DFT results

In7Sn4Bi (space group C2/m) by r2SCAN => mean Bader charge (In) 0.13 e, mean Bader charge (Sn) -0.16 e, mean Bader charge (Bi) -0.29 e
In₄SrSe₇ (space group Pmn2₁, No. 31) by r2SCAN+rVV10 => mean Bader charge (Sr) 1.60 e, mean Bader charge (In) 1.11 e, mean Bader charge (Se) -0.86 e